Calculated properties

Within r2SCAN, CaLaNi$_{2}$Ge$_{4}$ (Amm2, #38) is found to have an elastic stiffness C44 of 50.8 GPa, an elastic stiffness C55 of 61.9 GPa and an elastic stiffness C66 of 44.2 GPa.
Within r2SCAN, KNa$_{3}$FeH$_{6}$ (R-3m, #166) is found to have a splitting of the top two valence bands of 0.00 eV.
Sr$_{2}$Ca$_{4}$TeSe$_{5}$ (C2, #5) (sheared by +2.25% between the [100] and [010] axes) was studied in HSE06 (remark: without LO-TO splitting), where its highest Γ-point phonon frequency equals 227 1/cm.
Within r2SCAN, MgPt$_{7}$Sb$_{2}$P$_{2}$ (I4/mmm, #139) is found to have a Drude plasma energy ħΩ_p of 4.11 eV, an rms electron group velocity at E$_{F}$ of 5.07 ×10⁵ m/s, a ρ·λ of 17.2 ×10⁻¹⁶ Ω m², a lowest free-carrier plasma energy of 3.29 eV, a maximum Drude plasma frequency of 4.47 eV and a resistivity scaling figure of merit ρλ for the best axis of 14.8 ×10⁻¹⁶ Ω m².
YCo$_{3}$Cu$_{2}$ (P6/mmm, #191) was studied in r2SCAN, where its optical reflectivity R at 450 nm equals 56 %, its optical reflectivity R at 550 nm equals 58 %, its optical reflectivity R at 633 nm equals 58 % and its optical reflectivity R at 650 nm equals 58 %.
Within r2SCAN, Au$_{2}$P$_{3}$ (C2/m, #12) (remark: metallic, and in good metals electrons carry most of the heat) is found to have a B/G of 2.66, a speed of longitudinal sound waves of 4.11 km s⁻¹, a sound velocity v$_{T}$ (shear mode) of 2.06 km s⁻¹, a mean acoustic wave velocity of 2.31 km s⁻¹, a θ$_{D}$ of 257 K and a minimal lattice thermal conductivity (k$_{min}$) of 0.64 W m⁻¹ K⁻¹.
Within HSE06, Rb6H4IBr (C2/m) is found to have a minimum optical phonon frequency ω$_{min}$ at the Γ point (imaginary modes negative) of 32.74 1/cm.
Within r2SCAN, SiO$_{2}$/Si(110) abrupt interface with Se substituted for Si (impurity sheet density 0.8×10¹⁴ cm⁻²) (remark: another sort of site lies lower; an idealized interface; this method failed its lab check) is found to have a solute segregation energy ΔE$_{seg}$ referenced to a bulk-like site in Si of -1.12 eV and a dopant-induced potential step at the SiO$_{2}$/Si interface (positive when SiO$_{2}$ bands rise relative to Si) of 0.02 eV.
Within r2SCAN, a (100)-oriented surface of V$_{3}$Si$_{2}$ (P4/mbm, #127) (9.5-Å-thick slab) is found to have an average nearest-neighbor distance of 2.413 Å, a film thickness (nucleus to nucleus) of 8.239 Å and a minimum distance between any two atoms of 2.345 Å.
A tantalum vacancy in aluminum tantalate (AlTaO$_{4}$) (Pbcn, #60) was studied in r2SCAN with HSE06 band edges, where its full width at half maximum of the emission band at room temperature for electron capture at charge -4 equals 0.88 eV.
Within r2SCAN+rVV10, CdSn$_{2}$O$_{2}$Br$_{2}$ (C2/m, #12) is found to have a theoretical E$_{g}$^dir (with SOC) of 2.37 eV.
Mg2TaPt3 (P4/mmm) was studied in PBEsol, where its mean atomic volume equals 15.6 Å³ per atom.
Mobile electrons in strontium orthovanadate (Sr$_{3}$V$_{2}$O$_{8}$) (R-3m, #166) was studied in HSE06 + spin-orbit coupling, where its Seebeck coefficient at 900 K and a carrier concentration of 1e+18 cm⁻³ equals -796 uV/K, its Seebeck coefficient at 900 K and a carrier concentration of 1e+19 cm⁻³ equals -598 uV/K, its Seebeck coefficient at 900 K and a carrier concentration of 1e+20 cm⁻³ equals -400 uV/K and its Seebeck coefficient at 900 K and a carrier concentration of 1e+21 cm⁻³ equals -204 uV/K.
Within r2SCAN, RuCuGa$_{2}$ (P4/mmm, #123) is found to have a minimum Ru–Ga interatomic distance of 2.59 Å and a minimum Cu–Ga interatomic distance of 2.60 Å.
Within r2SCAN+rVV10, rhombohedral Bi$_{2}$Te$_{2}$Se(0001) on top of trigonal AgScSe$_{2}$(10-10) is found to have an ideal work of separation of 0.302 J/m2, a shortest distance across the interface of 2.98 Å and a dipole-induced potential shift at the interface of -0.653 eV.
Within r2SCAN+D3(BJ), ScHfTaO$_{6}$ (P4$_{2}$nm, #102) (+4.5% strain along [100], no Poisson relaxation) is found to have a theoretical minimum direct band gap of 3.924 eV.
Within BLYP+D3, Mg$_{2}$CdZnSe$_{4}$ (Cm, #8) is found to have a theoretical E$_{gap}$ of 1.75 eV.
Within r2SCAN, Sc$_{2}$HfS$_{5}$ (Cmcm, #63) is found to have an elastic stiffness C11 of 155 GPa, an elastic stiffness C12 of 47.4 GPa, an elastic stiffness C13 of 55.3 GPa, an elastic stiffness C22 of 81.9 GPa, an elastic stiffness C23 of 30.6 GPa and an elastic stiffness C33 of 125 GPa.
Within HSE06 + spin-orbit coupling, mobile electrons in BiSiTe$_{3}$ (R-3, #148) is found to have a maximum PF/τ at room temperature of 3.2 ×10¹⁰ W/(m K² s), a maximum PF/τ at 600 K of 11 ×10¹⁰ W/(m K² s) and a maximum PF/τ at 900 K of 19 ×10¹⁰ W/(m K² s).
half-Heusler ZrCoSb was studied in PBE+U, where its elastic stiffness coefficient c$_{33}$ equals 267 GPa, its elastic stiffness coefficient c$_{44}$ equals 68.0 GPa and its elastic stiffness coefficient c$_{66}$ equals 68.0 GPa.
Within r2SCAN+rVV10, Dy(IO$_{3}$)$_{3}$·2H$_{2}$O (P-1, #2) is found to have an elastic stiffness C44 of 19.0 GPa, an elastic stiffness C55 of 16.3 GPa, an elastic stiffness C66 of 23.9 GPa, an elastic stiffness C14 of 2.6 GPa, an elastic stiffness C15 of -2.4 GPa and an elastic stiffness C16 of 4.8 GPa.
Within r2SCAN with HSE06 band edges, La on Ca's site in CaAgP (P-62m) (in the growth that favours it most) is found to have a defect formation energy of the +1 charge state for E$_{F}$ at the valence band edge of 0.71 eV and a defect formation energy of the 0 charge state for E$_{F}$ at the valence band edge of 0.86 eV.
Within r2SCAN, InZrF$_{5}$ (P2$_{1}$/c, #14) is found to have a conduction-band density-of-states effective mass of 5.5 m0, an electron effective density of states (Nc) at room temperature of 3.2e+20 per cm³, an energy of the next conduction band above the lowest one of 0.05 eV, an effective mass (holes) of 5.6 m0, a hole density-of-states effective mass of 13 m0 and a valence band effective density of states N$_{v}$ at room temperature of 1.1e+21 per cm³.
Within r2SCAN, NiRh$_{5}$Pt$_{4}$ (P4/mmm, #123) is found to have a mean imaginary dielectric constant ε₂ due to interband transitions at wavelengths of 800 to 2500 nm of 80.
Within r2SCAN+rVV10, Cs$_{3}$Cu$_{3}$Ta$_{2}$S$_{8}$ (C2, #5) is found to have a minimum Ta–S interatomic distance of 2.26 Å, a minimum Cu–S interatomic distance of 2.31 Å and a minimum Cs–S interatomic distance of 3.42 Å.
Antisite silicon on the sulfur sublattice in HP3-silicon disulfide was studied in DD-RSH-CAM (remark: further charges may be stable), where its charge-state transition level (2+/4+) referenced to the VBM equals 0.87 eV, its charge-state transition level (2+/4+) under the CBM equals 4.03 eV, its charge-state transition level (+/2+) referenced to the VBM equals 1.45 eV, its charge-state transition level (+/2+) under the CBM equals 3.46 eV, its charge-state transition level (0/+) referenced to the VBM equals 1.88 eV and its charge-state transition level (0/+) under the CBM equals 3.03 eV.
Antisite lithium on the tantalum sublattice in Li$_{2}$TaNbO$_{6}$ (R3, #146) (optimal growth conditions for forming the defect) was studied in r2SCAN with HSE06 band edges (remark: further charges may be stable), where its E$_{form}$ (E$_{F}$ at midgap) equals 2.90 eV.
Within r2SCAN, TeOF$_{2}$ (P2$_{1}$, #4) is found to have a conduction-band density-of-states effective mass of 2.5 m0, an electron effective density of states (Nc) at room temperature of 1e+20 per cm³, an energy of the next conduction band above the lowest one of 0.14 eV, an effective mass (holes) of 3.3 m0, a hole density-of-states effective mass of 4.0 m0 and a valence band effective density of states N$_{v}$ at room temperature of 2e+20 per cm³.
Within r2SCAN+rVV10, a (11-1)-oriented surface of BaAgAsS$_{3}$ (C2/m, #12) (terminated by a half layer of S over As, from the bulk band edges) is found to have a surface EA of 4.53 eV.
Within PBEsol, Zr4CuSnC2 (P-6m2) (remark: without LO-TO splitting) is found to have a highest Γ-point phonon frequency of 555 1/cm.
Within PET-OMAD-S (machine-learned potential), tungsten diboride (WB$_{2}$) (Pmmn, #59) is found to have a Voigt–Reuss–Hill shear modulus of 186.2 GPa, an isotropic Young's modulus in the Voigt–Reuss–Hill (VRH) scheme of 460.4 GPa, a ν$_{VRH}$ of 0.236, a speed of sound (longitudinal, polycrystalline) of 6.680 km s⁻¹, a shear sound speed (polycrystalline) of 3.926 km s⁻¹ and a Debye temperature from elastic constants of 613.6 K.
Within r2SCAN+U+rVV10, KCoMnCl5 (C2/c) is found to have a mean atomic spin moment of cobalt including its induced spin density of 3 μ_B and a mean atomic spin moment of manganese including its induced spin density of 5 μ_B.